DFT results

| Crystal | Symmetry | Case | Theory | max. power factor/τ (T = 600 K) [×10¹⁰ W/(m K² s)] | max. power factor/τ (T = 900 K) [×10¹⁰ W/(m K² s)] |
|---|---|---|---|---|---|
| rhenium nitride tetrachloride | I4 | CB electrons | HSE06 + SOC | 12 | 14 |